DFT results

| compound | symmetry | functional | remark | result |
|---|---|---|---|---|
| trigonal NiPt2I9 | No. 150 | DFT (r2SCAN) | another spin order may be lower | magnetic moment per formula unit 1.11 μB |
| cubic ScIrTe | No. 216 | r²SCAN+rVV10 | - | total spin moment 0.00 μB per formula unit |
| cubic NbCu3 | No. 221 | DFT (LDA) | doubtful | magnetic moment per formula unit 0.00 μB |
| orthorhombic Nd2TcN3 | No. 71 | r²SCAN+rVV10 | 4f moments left out | magnetic moment 0.00 μB/formula unit |
| CsCl-type iron monoaluminide | - | DFT (PBE) | other calculations of this phase find no net moment | magnetic moment 0.73 μB/formula unit |
| CdAl22SiSb24 | P-42m | r²SCAN+rVV10 | - | net magnetic moment 0.00 μB per formula unit |
| rhombohedral MgGd2Co6Ni3 | No. 160 | PBE+U | another spin order may be lower | total magnetic moment 5.36 μB/formula unit |
| Ba2TiCrO6 | P4/mmm | DFT (PBE) | another spin order may be lower | net magnetic moment 2.0 μB/formula unit |